Calculated properties

compound, symmetry, system, method, remark, substitution energy [eV]
Hf5IrGa2, Fmmm, "Zr-on-Hf substitution (6-fold site), 1-in-20 replacement", DFT (PBEsol), -, -0.09
ScAu2AgGa2, P-3m1, "Zr-on-Sc substitution, 1-in-6 replacement", r²SCAN-L, doubtful: it includes the strain energy of another functional's geometry, 0.49
LaTiNbO6, C2, "S substituting for O (site 2 of 6), 1 in 24", DFT (r2SCAN), "doubtful: the cells may differ in a second way, such as a distortion that only some of them made, so their differences needn't come from the stated change", 3.30
Ti2AlN, P6_3/mmc, "Mo-on-Al substitution, 1-in-8 replacement", DFT (r2SCAN), -, 1.35